Formula  Space group  Theory  Remark  Result
Tl5CuO2Te  P4/mmm  GGA-PBEsol  -  conventional cell volume 245.1 Å³; number of formula units Z 1
CaTiO3  R-3, No. 148  optB88-vdW  -  unit cell volume (hexagonal axes, Z = 6) 368.6 Å³; volume per atom 12.29 Å³
Mg2In2S5  P-3m1  r²SCAN  -  cell volume V (Z = 1) 205.3 Å³
CuBSi4N4  P-43m  HSE  -  cell volume V 250.6 Å³; number of atoms in the cell 10
Ti2FeCoRh2Al2  P-4m2  r²SCAN  -  unit cell volume 105.2 Å³; number of atoms in the cell 8; volume per atom 13.15 Å³
chalcopyrite AgAlS2  I-42d  MACE-MPA-0+D3(BJ) (machine-learned potential)  -  unit cell volume 333.8 Å³; number of formula units Z 4; volume per atom 20.86 Å³
Sn4O7Te  Pmm2, No. 25  MACE-MPA-0 (machine-learned potential)  -  unit cell volume (12 atoms) 188.3 Å³
MgPb4SSe4  R3m  LDA  -  volume of the conventional unit cell (hexagonal axes, Z = 3) 966.9 Å³
Y2O2(O2)  P-3m1, No. 164  HSE  -  volume of the unit cell (6 atoms) 81.18 Å³
Ba2SrIn3Ge3H3  R3  r²SCAN  -  cell volume (hexagonal axes, 36 atoms) 837.7 Å³
Mo4CrW5Co2  C2/m, No. 12  HSE  -  cell volume 353.6 Å³; number of atoms in the cell 24; volume per atom 14.73 Å³
Mg5Al3  P63/mcm, No. 193  r²SCAN  -  unit cell volume 329.6 Å³; number of atoms in the cell 16; volume per atom 20.60 Å³
arsenopyrite FeAsS  -  r²SCAN  -  volume of the conventional unit cell 170.6 Å³; number of formula units Z 4
GdYO2Br2  P4mm  r²SCAN+rVV10  -  volume of the unit cell (Z = 1) 121.5 Å³; volume per atom 20.25 Å³
TiSnSi2O8  C2, No. 5  GGA-PBEsol  doubtful: the cells may differ in a second way, such as a distortion that only some of them made, so their differences needn't come from the stated change  cell volume (24 atoms) 450.7 Å³
HFeOSe  Pm, No. 6  GGA-PBEsol  -  unit cell volume (8 atoms) 101.6 Å³; volume per atom 12.70 Å³
GeSiTe3  R3m, No. 160  r²SCAN+rVV10  -  unit cell volume (hexagonal axes, Z = 3) 411.9 Å³
AuGa2  Fm-3m, No. 225  optB86b-vdW  -  unit cell volume 234.2 Å³; number of formula units Z 4
YAuZn2Ge  I4mm, No. 107  vdW-DF-C09  -  volume of the unit cell (10 atoms) 184.1 Å³
In2GaP2As  Imm2  PET-OMAD-S+D3(BJ) (machine-learned potential)  -  unit cell volume (Z = 2) 285.0 Å³
Ca2ZnO3  Immm  rigid-ion Morse (force field)  -  volume of the conventional unit cell (12 atoms) 146.2 Å³
Na2SiN2  Pbcn, No. 60  r²SCAN  -  volume of the unit cell (20 atoms) 248.0 Å³
Na3Al2Bi3  Cmcm, No. 63  r²SCAN+rVV10  -  unit cell volume 934.7 Å³; number of atoms in the cell 32
KHf4CN4  R-3m, No. 166  r²SCAN  -  unit-cell volume (hexagonal axes, Z = 3) 393.9 Å³